Simulation summary

Formula & Space group & System & Method & Remark & Result \\
\hline
ordered W0.25Mo0.75Se2 & P-6m2 & - & r2SCAN and r2SCAN+rVV10 & signs depend on the cell's orientation & r22 Pockels coefficient 0.09 pm/V \\
3C-SiC & - & diffusion of C-site N via C vacancies, charge state +2, unpaired electrons: 1 & HSE06 hybrid DFT & this method missed its lab check & activation energy for 3D migration 4.47 eV \\
Mn2OF3 & Pnma & - & r2SCAN+U & - & EFG Vzz (O) -9.37 ×10²¹ V/m²; η of the EFG at O 0.06; O quadrupolar coupling constant CQ (absolute value) 5.80 MHz; highest NQR transition frequency for O 1.74 MHz \\
BiGa3(BO3)4 & R32 & electron transport & HSE06 + SOC & - & maximum PF/τ at 300 K 13 ×10¹⁰ W/(m K² s); maximum PF/τ at 600 K 17 ×10¹⁰ W/(m K² s); maximum PF/τ at 900 K 19 ×10¹⁰ W/(m K² s) \\
ordered Sr0.5Ca0.5UO4 & R-3m & - & r2SCAN meta-GGA & - & formation energy from the elements -3.46 eV/atom \\
TiV2Se6 & C2/m & - & r2SCAN+rVV10 & - & magnetization 0.14 T; Fermi-level spin polarization 63 % \\
AlP (110)/c-BN (110) interface & - & - & r2SCAN+rVV10 with HSE06 band edges & - & valence band offset of the film with respect to the substrate 1.53 eV; conduction band offset of the film with respect to the substrate -2.00 eV \\
ordered Hg0.75Cd0.25Se & Pmn21 & - & r2SCAN + SOC & The undoped crystal's own electrons and holes change the coefficient by 10 μV/K or more up to 10¹⁹ per cm³ at 300 K, up to 10²⁰ at 600 K and up to 10²⁰ at 900 K, and the second set's often at heavier doping and lower temperature too. Those values, of which some even have their sign reversed, hang on the gap, and on giving electrons and holes the same relaxation time. r2SCAN can close a real gap. HSE06 gives these bands a gap of 0.21 eV & undoped electrical conductivity over relaxation time along the c axis at 300 K 0.54 ×10¹⁸ per Ω m s; undoped electrical conductivity over relaxation time along the c axis at 600 K 1.6 ×10¹⁸ per Ω m s; undoped electrical conductivity over relaxation time along the c axis at 900 K 2.9 ×10¹⁸ per Ω m s \\
Sc2GeTe & P63/mmc & neutral Sc vacancy, Sc-rich & r2SCAN meta-GGA & - & ΔEf without atomic relaxation 4.46 eV \\
EuSnSbO6 & P312 & - & r2SCAN meta-GGA & - & convex hull distance ΔE_hull 28 meV per atom; E_coh 4.93 eV/atom; theoretical density 6.66 g/cm³; energy of formation including the spin-orbit interaction -2.148 eV/atom \\
Y6MgSi2S14 & P3 & - & r2SCAN meta-GGA & without LO-TO splitting & highest Γ-point phonon frequency 567 cm^-1 \\
Bi2MgMnO6 & P21/c & - & r2SCAN+U & - & energy separation to the next valence band of the same spin 0.16 eV \\
DyOF & R-3m & interstitial F, in the growth that favours it most & r2SCAN with HSE06 band edges & - & defect formation energy ΔHD,q (q = -1, EF = EV) 3.69 eV \\
crystalline Pd3Ir on amorphous Al2O3 with 4.5 O/nm² between them & - & - & r2SCAN with HSE06 band edges & a learned potential made the glass; doubtful & EF − Ev at the interface 2.536 eV \\
LuBi2O4Cl & P4/mmm & electron transport & r2SCAN + SOC & - & Seebeck coefficient (1e+18 cm⁻³ doping, 300 K) -347 μV/K; Seebeck coefficient (1e+19 cm⁻³ doping, 300 K) -163 μV/K; Seebeck coefficient (1e+20 cm⁻³ doping, 300 K) -47 μV/K \\
ordered Ge0.5SiSn0.5C & P3m1 & - & DFT-LDA & - & lowest Γ-point phonon frequency excluding acoustic modes (imaginary reported as negative) 98.25 cm^-1 \\
Fe2Ni2Cu & C2/m & - & r2SCAN + SOC & - & MAE density 1.04 MJ/m³; anisotropy energy E_ani 0.092 meV per magnetic atom; magnetocrystalline anisotropy field μ₀H_A 1.8 T; magnetic hardness parameter κ 0.78; theoretical maximum energy product 432 kJ/m³; spin magnetisation 1.47 T \\
SnZrS3Se & Cm & - & rVV10 & - & bulk elastic modulus 34 GPa \\
Sr2YInS5 & Cmc21 & - & r2SCAN meta-GGA & - & convex hull distance ΔE_hull 14 meV per atom; E_coh 4.76 eV/atom; theoretical density 4.07 g/cm³ \\
Y2ZnTiO6 & R3 & at 600 K & r2SCAN meta-GGA & - & frequency below which phonons contribute 50% of κL in 100 nm grains 71 cm^-1; frequency below which phonons contribute 90% of κL in 100 nm grains 187 cm^-1 \\
HfTi2Ni4Sb4 & I-42m & - & r2SCAN meta-GGA & - & mean Hf on-site force constant 221 N/m; mean Ti on-site force constant 157 N/m; mean Ni on-site force constant 161 N/m; mean Sb on-site force constant 181 N/m \\
Ni2FeO4 & Fd-3m & (110) surface, ending in half a plane of O over half a plane of Ni, half a plane of O and NiFeO2 & r2SCAN meta-GGA & - & azimuthally averaged tensile surface stress 0.3 N/m \\
Sc2ZnN & Cmcm & - & r2SCAN meta-GGA & - & CIELAB lightness 72; a* (CIELAB colour) 4; b* value 2; chroma C* 4 \\
La3Ni2 & C2/m & - & r2SCAN meta-GGA & - & La 5d projected DOS at the Fermi level (states/eV per La atom) 0.87; La 4f projected DOS at the Fermi level (states/eV per La atom) 0.085; Ni 3d projected DOS at the Fermi level (states/eV per Ni atom) 0.24 \\